Computed values

We ran r2SCAN+rVV10 on amorphous Ge0.4As0.13Te0.16S0.31 (remark: a learned potential made the glass) and found that its phonon entropy Sph (T = 300 K) is 4.40 k_B per atom and its E_ZPE is 32.0 meV/atom.